Calculated properties

Compound	Space group	Functional	Result
Y3P2Te	P-3m1, #164	r2SCAN+rVV10	cell volume (Z = 1) 147.9 Å³; volume per atom 24.65 Å³
ordered Cd0.25Zn0.75Se0.5Te0.5	R3m, #160	PET-OMat-S (machine-learned potential)	unit cell volume (hexagonal axes, 24 atoms) 675.8 Å³
Al3PtRu4NbTi	Amm2, #38	PBEsol	cell volume (20 atoms) 282.1 Å³
vysotskite (PdS)	-	RPBE	unit cell volume (16 atoms) 290.9 Å³